Simulation summary

* monoclinic SrAs3 (space group C2/m): HSE06 net moment per formula unit 0.00 μB
* monoclinic KNaSb2S4 (space group C2): r²SCAN+rVV10 total spin moment 0.00 μB/formula unit
* orthorhombic ZnFeRhO4 (space group Imma): r²SCAN+U total spin moment 0.00 μB per formula unit
* tetragonal Fe7NiN2 (space group I4/mmm): PBEsol (remark: another spin order may be lower) total spin moment per formula unit 16.13 μB
* cubic NiCu (space group Pm-3m): HISS (remark: another spin order may be lower) magnetic moment 0.71 μB/formula unit
* rhombohedral InSbNi2O6 (space group R3): mBJ magnetic moment per formula unit 0.00 μB
* TlCuAl2O4 (space group P-6m2): LAK net moment 0.21 μB/formula unit
* orthorhombic RbCoHfF7 (space group Cmcm): r²SCAN (remark: another spin order may be lower) net moment 3.0 μB/formula unit
* rhombohedral ScTiCN (space group R3m): r²SCAN total magnetic moment 0.00 μB per formula unit
* cubic Be26NiSe27 (space group F-43m): r²SCAN (remark: the magnetic order is undecided) total magnetic moment 2.00 μB per formula unit
* hexagonal Cs2GaP (space group P-62m): r²SCAN total magnetic moment per formula unit 0.00 μB
* cubic CoScI (space group F-43m): r²SCAN magnetic moment 0.61 μB/formula unit
* Co2NiAl3 (space group Cmmm): r²SCAN (remark: another spin order may be lower) net magnetic moment 1.35 μB per formula unit
* orthorhombic CuMgFeO3 (space group Pbca): r²SCAN+U net magnetic moment 0.00 μB per formula unit
* hexagonal LaNiSb (space group P63/mmc): r²SCAN net magnetic moment 0.00 μB per formula unit
* rhombohedral Na3CaY3O7 (space group R3): HSE06 total spin moment per formula unit 0.00 μB